First-principles data

ordered Sr0.5Ca0.5GaSn (P63/mmc) / r²SCAN / tin 5p occupation number per atom: 3.3 / occupied Sn 5p band centre relative to EF: -2.59 eV
kyawthuite (bismuth antimonate) (C2/c) / r²SCAN / bismuth 6s occupation number per atom: 1.7 / centroid of the occupied Bi 6s PDOS (E_VBM = 0): -7.76 eV / bismuth 6p occupation number per atom: 1.3 / centroid of the occupied Bi 6p PDOS (E_VBM = 0): -3.40 eV / antimony 5s occupation number per atom: 0.7 / centroid of the occupied Sb 5s PDOS (E_VBM = 0): -8.03 eV
YNi4CuSn2 (R-3m) / r²SCAN / yttrium 4d occupation number per atom: 2.1 / occupied Y 4d band centre relative to EF: -2.10 eV / nickel 3d occupation number per atom: 9.0 / occupied Ni 3d band centre relative to EF: -1.81 eV / copper 3d occupation number per atom: 9.7 / occupied Cu 3d band centre relative to EF: -2.98 eV
Sn2Ni2TaSc (R3m) / r²SCAN / scandium 3d occupation number per atom: 1.9 / centroid of the occupied Sc 3d PDOS (E_VBM = 0): -1.82 eV / tantalum 5d occupation number per atom: 4.0 / centroid of the occupied Ta 5d PDOS (E_VBM = 0): -2.33 eV / nickel 3d occupation number per atom: 8.8 / centroid of the occupied Ni 3d PDOS (E_VBM = 0): -2.28 eV